Simulation summary

Formula & Symmetry & Case & Functional & Remark & E_surf [J/m^2] \\
\hline
Pd7P3 & R-3 & (10-11) surface, ending in Pd over P & r2SCAN & - & 1.20 \\
Sr2La2Mg2TaSbO12 (211) & P2_1, #4 & - & r2SCAN & may be polar & 1.44 \\
half-Heusler LiCdAs & F-43m & (100) surface, ending in half a plane of LiCd over As & r2SCAN & - & 0.84 \\
La2ScRhO6 & P21/c & (10-1) surface, ending in 2 O over O & r2SCAN & - & 1.50 \\